DFT results

AuBiSb$_{2}$ in C2/m
functional: r²SCAN+rVV10
shear modulus G: 24.4 GPa
Young's modulus (Y): 65.1 GPa
lateral contraction ratio ν: 0.33
ρ$_{calc}$: 10 g/cc
hydrostatic bulk modulus: 63.7 GPa
Ranganathan–Ostoja-Starzewski anisotropy index: 4.8

CaY$_{2}$Au$_{2}$CuIn$_{3}$ in Cm
functional: SOGGA11
near-Fermi-level density of states (DOS, window half-width ≈ 0.4 eV): 0.465 states/eV per atom

La$_{2}$N$_{2}$Se in C2/c
functional: r²SCAN
elastic modulus c$_{46}$: -13.2 GPa

Pd$_{8}$GaSi$_{2}$ in C2/m
functional: r²SCAN
formation enthalpy: -0.58 eV/atom

SrHfBi2 in R-3m
functional: r²SCAN+rVV10
intraband plasma frequency: 2.21 eV
Fermi velocity v$_{F}$ (rms): 5.73 ×10⁵ m/s
λ × ρ$_{0}$: 59.4 ×10⁻¹⁶ Ω m²
smallest intraband plasma frequency: 1.78 eV
ω$_{p}$,max: 2.40 eV
product of bulk resistivity and mean free path (ρ$_{0λ}$) along the optimal axis: 51.3 ×10⁻¹⁶ Ω m²

CsTlMnCl$_{4}$ in P2$_{1}$/m
functional: r²SCAN+SOC
magnetocrystalline anisotropy K: 0.0056 MJ/m³
E$_{MAE}$: 0.0075 meV per magnetic atom

CaBi2ZrO6 in R3, at 1.5 GPa
functional: r²SCAN0
computed E$_{gap}$: 5.28 eV

(100) Heusler Ni$_{2}$TaGa surface, top layer TaGa, then 2 Ni
functional: r²SCAN
electron work function: 4.08 eV

Bi$_{2}$Cu$_{2}$O$_{2}$SeS in P4mm, holes
functional: HSE06+SOC
maximum PF/τ at room temperature: 23 ×10¹⁰ W/(m K² s)
maximum PF/τ at 600 K: 45 ×10¹⁰ W/(m K² s)
maximum PF/τ at 900 K: 62 ×10¹⁰ W/(m K² s)

HfZrMoPd in P4mm
functional: r²SCAN
intraband plasma frequency: 4.43 eV
Fermi velocity v$_{F}$ (rms): 4.66 ×10⁵ m/s
λ × ρ$_{0}$: 12.9 ×10⁻¹⁶ Ω m²
smallest intraband plasma frequency: 3.99 eV
ω$_{p}$,max: 4.64 eV
product of bulk resistivity and mean free path (ρ$_{0λ}$) along the optimal axis: 11.4 ×10⁻¹⁶ Ω m²

WFe$_{4}$Pt$_{5}$ in P4/mmm, neutral tungsten vacancy (VW), W-rich
functional: r²SCAN
defect formation energy (no ionic relaxation): 1.28 eV
change in total magnetization: 0.0 Bohr magnetons

Sr2RuCuN in P4/mmm
functional: r²SCAN
shear modulus G: 38.0 GPa
Young's modulus (Y): 96.8 GPa
lateral contraction ratio ν: 0.27
ρ$_{calc}$: 5.42 g/cc
hydrostatic bulk modulus: 62.7 GPa
Ranganathan–Ostoja-Starzewski anisotropy index: 3.0

Gd$_{3}$Cu$_{3}$Sb$_{4}$ in I-43d, at 600 kelvin
functional: r²SCAN
phonon frequency below which 50% of the heat is carried for a grain size of 100 nm: 42 cm⁻¹
phonon frequency below which 90% of the heat is carried for a grain size of 100 nm: 115 cm⁻¹

Fr$_{2}$NaAlAs$_{2}$ in Ibam
functional: r²SCAN+rVV10
electron occupation of the 3p subshell per aluminum atom: 1.9
electron occupation of the 4s subshell per arsenic atom: 1.6
arsenic 4s band centre (filled states only, valence band top at zero): -9.60 eV
electron occupation of the 4p subshell per arsenic atom: 4.4
arsenic 4p band centre (filled states only, valence band top at zero): -1.36 eV

ScAsO$_{4}$ in Pbcn
functional: GGA-PBEsol
average volume per atom: 10.6 A^3/atom

HgZnSe$_{2}$ in Pmn2$_{1}$
functional: PET-OMAD-S (machine-learned potential)
minimum optical phonon frequency ω$_{min}$ at the Γ point (imaginary modes negative): 20.32 cm⁻¹
mean phonon thermal conductivity κ$_{ph}$ at a temperature of 300 K: 1.161 W/m-K
isotropic average of the lattice thermal conductivity tensor at room temperature in the absence of isotopic disorder: 1.169 W/m-K